When Ru3Co3CuNi [Pmm2] is calculated with DFT-HSE06 (remark: doubtful: it includes the strain energy of another functional's geometry), the ΔH_mix relative to Ru₃Co₃Cu₂ (Pmm2) and Ru₃Co₃Ni₂ (Pmm2) is 10.82 meV atom⁻¹.